First-principles data

[DFT-r2SCAN] RuYSr3O6 (#167) (remark: the magnetic order is undecided): total magnetic moment = 1.00 μB per formula unit
[DFT-PBEsol] MnBeTe2 (#122): net moment = 0.00 μB/formula unit
[DFT-r2SCAN] LiSr2TiN3 (P4/nmm): total magnetic moment = 0.00 μB per formula unit
[DFT-r2SCAN] Heusler Co2HfSn (Fm-3m): total magnetic moment per formula unit = 2.0 μB
[DFT-r2SCAN] ZnFe2Hf2 (#71): total magnetic moment = 0.00 μB per formula unit
[AM05] Al2FeLaO6 (#123) (remark: not the ground state): net magnetic moment = 5.0 μB per formula unit
[DFT-PBE] Na4Si2As2O3 (P321): total spin moment = 0.00 μB/formula unit
[DFT-r2SCAN] AlNiRhMn (#47) (remark: another spin order may be lower): net magnetisation per formula unit = 4.82 Bohr magnetons
[DFT-r2SCAN] InNi4Yb (#216) (remark: the magnetic order is undecided): magnetic moment = 0.8 μB per formula unit
[r2SCAN+rVV10] Ca4SnTe5 (I4/m): net magnetic moment = 0.00 μB per formula unit
[DFT-r2SCAN] VFeCo2 (R-3m): magnetic moment = 3.14 μB/formula unit
[r2SCAN+rVV10] Ni4MgP2 (#136): magnetic moment = 0.00 μB/formula unit